Calculated properties

C4H22Cl3NdO10 in P-1; r2SCAN+rVV10; unit cell volume (80 atoms): 740.8 Å³
IrY2Si in Amm2; HISS; volume of the conventional unit cell: 175.8 Å³; number of atoms in the cell: 8
HgCdSeTe in R3m; DFT-PBE; cell volume (hexagonal axes): 400.0 Å³; number of atoms in the cell: 12
aluminium tetraoxycarbide in Cmc21; DFT-HSE06; unit-cell volume (36 atoms): 446.0 Å³
Bi2Au2Pd3 in C2/m; DFT-r2SCAN; cell volume V: 269.9 Å³; number of formula units Z: 2; volume per atom: 19.28 Å³
Y3LaSi6N8O6 in Cm; DFT-PBEsol; cell volume: 574.2 Å³; number of formula units Z: 2
FeMoB2 in Amm2; mBEEF; cell volume V (8 atoms): 73.82 Å³; volume per atom: 9.228 Å³
LaAl2C2 in P-3m1; vdW-DF-cx; volume of the unit cell: 69.43 Å³; number of atoms in the cell: 5
GaB2P2Sb in P3m1; PET-MAD-S 1.6 (machine-learned potential); unit cell volume: 98.74 Å³; number of atoms in the cell: 6
CaTiO3 in P4mm; MACE-MPA-0 (machine-learned potential); unit cell volume (Z = 1): 65.31 Å³; volume per atom: 13.06 Å³
Na2Ni2S3O12 in C2/c; r2SCAN+U; volume of the conventional unit cell: 937.1 Å³; number of atoms in the cell: 76
B-tantalum(V) oxide; DFT-PBEsol; unit-cell volume (28 atoms): 335.9 Å³
Ga8CeRb in I41/amd; DFT-r2SCAN; cell volume V: 841.2 Å³; number of atoms in the cell: 40
SrZnOTe in P3m1; DFT-r2SCAN; unit-cell volume (4 atoms): 93.68 Å³; volume per atom: 23.42 Å³
Al2SeS2 in Cc; r2SCAN+rVV10; cell volume (Z = 4): 448.0 Å³
RhTe in P63/mmc; DFT-r2SCAN; cell volume (Z = 2): 79.93 Å³
tetragonal spinel Cu2GeO4; r2SCAN+U; volume of the unit cell: 297.9 Å³; number of formula units Z: 4
Ta4SiCN2 in Pmm2; rMS-RPBEl; cell volume V: 99.59 Å³; number of atoms in the cell: 8; volume per atom: 12.45 Å³
BaI4 in P-1; DFT-HSE06; unit cell volume (Z = 2): 495.8 Å³
Al3LiP2S2 in P-4m2; DFT-r2SCAN; unit cell volume (8 atoms): 161.1 Å³; volume per atom: 20.14 Å³
Pt6CoFe in Fm-3m; DFT-r2SCAN; conventional cell volume: 466.9 Å³; number of formula units Z: 4; volume per atom: 14.59 Å³
GaHfSc2 in P4/mmm; DFT-r2SCAN; conventional cell volume: 83.88 Å³; number of atoms in the cell: 4; volume per atom: 20.97 Å³
SnPd2Th2 in P4/mbm; DFT-r2SCAN; unit cell volume (10 atoms): 239.7 Å³
SrPb4Se4S in Immm; DFT-HSE06; volume of the conventional unit cell (Z = 2): 581.4 Å³